{"compound": "L12 Ni₃Pt", "space_group": "#221", "method": "PBEsol", "net magnetic moment [μB per formula unit]": 2.35}
{"compound": "CF₃Na₂O₃Y", "space_group": "#61", "method": "r²SCAN+rVV10", "total magnetic moment [μB per formula unit]": 0.00}
{"compound": "CrRh2Au", "space_group": "P4/mmm", "method": "r2SCAN", "total spin moment per formula unit [μB]": 0.00}
{"compound": "AuCs₂O₄P", "space_group": "#9", "method": "r2SCAN", "magnetic moment [μB per formula unit]": 0.00}
{"compound": "Co₂Cu₃Pt", "space_group": "#187", "method": "HSE06", "remark": "another spin order may be lower", "net moment [μB/formula unit]": 3.81}
{"compound": "Cs₂F₆SbTl", "space_group": "#225", "method": "r2SCAN", "net magnetic moment per formula unit [μB]": 0.00}
{"compound": "AlCo₇", "space_group": "#229", "method": "r2SCAN", "net magnetic moment [μB/formula unit]": 12.92}
{"compound": "Zn2(BO3)(OH)", "space_group": "P21", "method": "r²SCAN+rVV10", "magnetic moment per formula unit [μB]": 0.00}
{"compound": "NaSTl", "space_group": "#129", "method": "HSE06", "net moment [μB/formula unit]": 0.00}
{"compound": "Na2AlBS4", "space_group": "I-4", "method": "r2SCAN", "net magnetic moment per formula unit [μB]": 0.00}
{"compound": "AcInN₂", "space_group": "#62", "method": "r2SCAN", "magnetic moment per formula unit [μB]": 0.00}
{"compound": "As₃Ba₃Rh", "space_group": "#12", "method": "r2SCAN", "magnetic moment per formula unit [μB]": 0.00}
{"compound": "Al₃BN₃P", "space_group": "#156", "method": "r2SCAN", "net moment per formula unit [μB]": 0.00}
{"compound": "F₄MoNbO₂", "space_group": "#44", "method": "r²SCAN+U", "magnetic moment [μB/formula unit]": 0.00}
{"compound": "Cu(CO)(N2)(BF4)", "space_group": "Cm", "method": "r²SCAN+U+rVV10", "total spin moment [μB/formula unit]": 0.00}
{"compound": "CoNiCu", "space_group": "P3m1", "method": "r2SCAN", "remark": "other calculations of this phase find no net moment", "magnetic moment [μB/formula unit]": 2.51}
{"compound": "alpha-IrV", "method": "vdW-DF2", "magnetic moment per formula unit [μB]": 0.00}
{"compound": "BiNa₂Pt", "space_group": "#216", "method": "HSE06", "total magnetic moment [μB per formula unit]": 0.00}
{"compound": "LiDySe2", "space_group": "R-3m", "method": "r²SCAN+rVV10", "remark": "4f moments left out", "net moment [μB per formula unit]": 0.00}
{"compound": "Ir2FeSn", "space_group": "P4/mmm", "method": "r2SCAN", "net moment [μB per formula unit]": 0.00}
{"compound": "Cs₂NiSb₂", "space_group": "#72", "method": "r2SCAN", "remark": "the magnetic order is undecided", "net moment per formula unit [μB]": 0.22}
{"compound": "Ga₂MnS₂Se₂", "space_group": "#1", "method": "HSE06", "remark": "other calculations of this phase find no net moment", "total spin moment per formula unit [μB]": 5.00}
{"compound": "As₄CdIn₄Se", "space_group": "#160", "method": "HSE06+D3", "total spin moment per formula unit [μB]": 0.00}
{"compound": "cubic CaRuO3", "space_group": "Pm-3m", "method": "optB88-vdW", "remark": "another spin order may be lower", "total magnetic moment per formula unit [μB]": 1.41}
{"compound": "CMn₃PtTi₂", "space_group": "#123", "method": "r2SCAN", "net moment [μB/formula unit]": 6.01}
{"compound": "Co₃Se₄", "space_group": "#65", "method": "r2SCAN", "net moment per formula unit [μB]": 0.00}
{"compound": "KTe₆Zr₃", "space_group": "#148", "method": "r²SCAN+rVV10", "total spin moment [μB per formula unit]": 0.00}
{"compound": "Li₄Pa₃PuS₈", "space_group": "#166", "method": "r2SCAN", "magnetic moment [μB per formula unit]": 0.00}
{"compound": "AlHfSc₆", "space_group": "#123", "method": "r2SCAN", "magnetic moment per formula unit [μB]": 0.00}
{"compound": "B₃H₈K", "space_group": "#63", "method": "r2SCAN", "magnetic moment [μB per formula unit]": 0.00}
{"compound": "NaZnSb", "space_group": "Pnma", "method": "r2SCAN", "total spin moment [μB/formula unit]": 0.00}
{"compound": "Cu₅FeO₄", "space_group": "#2", "method": "r²SCAN+U", "net magnetic moment [μB/formula unit]": 0.00}